Rh3Al5 (space group Cmmm)
functional: r²SCAN
energy above hull: 106 meV/atom
cohesive energy: 5.13 eV/atom
states at Fermi level: 0.35 per eV per atom
unenhanced Sommerfeld coefficient: 6.56 mJ/(mol K²)
density: 6.64 g/cm³

Hf7Sb2As2 (space group Imm2, No. 44)
functional: r²SCAN
energy above hull: 67 meV/atom
cohesive energy: 5.73 eV/atom
states at Fermi level: 0.64 per eV per atom
unenhanced Sommerfeld coefficient: 16.5 mJ/(mol K²)
density: 11.87 g/cm³
formation energy with spin-orbit coupling: -0.698 eV/atom

KInH (space group R-3m, No. 166)
functional: r2SCAN+rVV10
energy above hull: 0.0 meV/atom
cohesive energy: 2.24 eV/atom
states at Fermi level: 0.013 per eV per atom
unenhanced Sommerfeld coefficient: 0.09 mJ/(mol K²)
density: 3.32 g/cm³

NbAuZn (space group I4mm, No. 107)
functional: r²SCAN
energy above hull: 22 meV/atom
cohesive energy: 3.97 eV/atom
states at Fermi level: 0.32 per eV per atom
unenhanced Sommerfeld coefficient: 2.25 mJ/(mol K²)
density: 12.11 g/cm³
formation energy with spin-orbit coupling: -0.209 eV/atom

Ba2IrPdIn4 (space group Amm2, No. 38)
functional: r²SCAN
energy above hull: 0.0 meV/atom
cohesive energy: 3.71 eV/atom
states at Fermi level: 0.46 per eV per atom
unenhanced Sommerfeld coefficient: 8.64 mJ/(mol K²)
density: 8.02 g/cm³
formation energy with spin-orbit coupling: -0.591 eV/atom

MnRuGe (space group P-62m)
functional: r²SCAN
energy above hull: 0.0 meV/atom
cohesive energy: 4.79 eV/atom
states at Fermi level: 0.32 per eV per atom
unenhanced Sommerfeld coefficient: 2.31 mJ/(mol K²)
density: 8.80 g/cm³

MgZn5Al (space group Pnma, No. 62)
functional: r²SCAN
energy above hull: 46 meV/atom
cohesive energy: 1.84 eV/atom
states at Fermi level: 0.26 per eV per atom
unenhanced Sommerfeld coefficient: 4.27 mJ/(mol K²)
density: 5.71 g/cm³

V2GaSn2 (space group Cmce, No. 64)
functional: r²SCAN
energy above hull: 31 meV/atom
cohesive energy: 3.88 eV/atom
states at Fermi level: 0.30 per eV per atom
unenhanced Sommerfeld coefficient: 3.55 mJ/(mol K²)
density: 7.62 g/cm³
formation energy with spin-orbit coupling: -0.140 eV/atom

hafnium monosulfide (HfS) (space group P6_3/mmc, No. 194)
functional: r²SCAN
energy above hull: 144 meV/atom
cohesive energy: 6.20 eV/atom
states at Fermi level: 0.33 per eV per atom
unenhanced Sommerfeld coefficient: 1.54 mJ/(mol K²)
density: 10.31 g/cm³
formation energy with spin-orbit coupling: -1.542 eV/atom

V2Pd3 (space group I4/mmm, No. 139)
functional: r²SCAN
energy above hull: 36 meV/atom
cohesive energy: 4.59 eV/atom
states at Fermi level: 1.06 per eV per atom
unenhanced Sommerfeld coefficient: 12.45 mJ/(mol K²)
density: 9.62 g/cm³

DyCo5P3 (space group Pnma)
functional: r²SCAN
energy above hull: 0.0 meV/atom
states at Fermi level: 0.22 per eV per atom
unenhanced Sommerfeld coefficient: 4.77 mJ/(mol K²)
density: 8.46 g/cm³
net moment without 4f moments: 0.00 μB per formula unit

Ag3HfBr8 (space group C222, No. 21)
functional: r2SCAN+rVV10
energy above hull: 29 meV/atom
cohesive energy: 3.19 eV/atom
states at Fermi level: 0.41 per eV per atom
unenhanced Sommerfeld coefficient: 11.5 mJ/(mol K²)
density: 5.57 g/cm³
formation energy with spin-orbit coupling: -0.853 eV/atom

Zr2Cu3Zn4 (space group Fmmm)
functional: r²SCAN
energy above hull: 99 meV/atom
cohesive energy: 3.39 eV/atom
states at Fermi level: 0.57 per eV per atom
unenhanced Sommerfeld coefficient: 12.06 mJ/(mol K²)
density: 7.80 g/cm³

CaMg5Ga2 (space group Immm, No. 71)
functional: r²SCAN
energy above hull: 13 meV/atom
cohesive energy: 2.25 eV/atom
states at Fermi level: 0.35 per eV per atom
unenhanced Sommerfeld coefficient: 6.56 mJ/(mol K²)
density: 2.71 g/cm³

V6FeRu (space group Pm-3, No. 200)
functional: r²SCAN
energy above hull: 40 meV/atom
cohesive energy: 5.06 eV/atom
states at Fermi level: 0.93 per eV per atom
unenhanced Sommerfeld coefficient: 17.44 mJ/(mol K²)
density: 7.39 g/cm³

ScAu4In (space group Cmmm, No. 65)
functional: r²SCAN
energy above hull: 20 meV/atom
cohesive energy: 3.89 eV/atom
states at Fermi level: 0.35 per eV per atom
unenhanced Sommerfeld coefficient: 4.98 mJ/(mol K²)
density: 14.19 g/cm³
formation energy with spin-orbit coupling: -0.546 eV/atom

FeCrIrO6 (space group P-31c, No. 163)
functional: r2SCAN+U
energy above hull: 90 meV/atom
states at Fermi level: 0.11 per eV per atom
unenhanced Sommerfeld coefficient: 2.25 mJ/(mol K²)
density: 7.13 g/cm³
formation energy with spin-orbit coupling: -1.460 eV/atom

Ru5Ga4Ge (space group P4/mmm, No. 123)
functional: r²SCAN
energy above hull: 4 meV/atom
cohesive energy: 4.99 eV/atom
states at Fermi level: 0.77 per eV per atom
unenhanced Sommerfeld coefficient: 18.2 mJ/(mol K²)
density: 10.55 g/cm³

BaLa2Mn6Si6 (space group I4/mmm)
functional: r²SCAN
energy above hull: 11 meV/atom
cohesive energy: 4.37 eV/atom
states at Fermi level: 0.38 per eV per atom
unenhanced Sommerfeld coefficient: 13.7 mJ/(mol K²)
density: 5.18 g/cm³

Y3Ir3Zn (space group Cmcm, No. 63)
functional: r²SCAN
energy above hull: 12 meV/atom
cohesive energy: 5.87 eV/atom
states at Fermi level: 0.54 per eV per atom
unenhanced Sommerfeld coefficient: 8.82 mJ/(mol K²)
density: 10.5 g/cm³
formation energy with spin-orbit coupling: -0.823 eV/atom

La2Pd4GaAl3 (space group P-4m2, No. 115)
functional: r²SCAN
energy above hull: 15 meV/atom
cohesive energy: 4.67 eV/atom
states at Fermi level: 0.68 per eV per atom
unenhanced Sommerfeld coefficient: 16.0 mJ/(mol K²)
density: 7.20 g/cm³

Ti6Pd5Ge (space group Cmmm, No. 65)
functional: r²SCAN
energy above hull: 66 meV/atom
cohesive energy: 4.92 eV/atom
states at Fermi level: 0.74 per eV per atom
unenhanced Sommerfeld coefficient: 20.9 mJ/(mol K²)
density: 7.95 g/cm³

Remeika phase Ca3Ir4Sn13
functional: r²SCAN
energy above hull: 0.0 meV/atom
cohesive energy: 4.30 eV/atom
states at Fermi level: 0.49 per eV per atom
unenhanced Sommerfeld coefficient: 23.0 mJ/(mol K²)
density: 8.68 g/cm³
formation energy with spin-orbit coupling: -0.430 eV/atom

MgMnIn4Se8 (space group R3m, No. 160)
functional: r2SCAN+rVV10
energy above hull: 15 meV/atom
cohesive energy: 3.50 eV/atom
states at Fermi level: 0.018 per eV per atom
unenhanced Sommerfeld coefficient: 0.6 mJ/(mol K²)
density: 5.44 g/cm³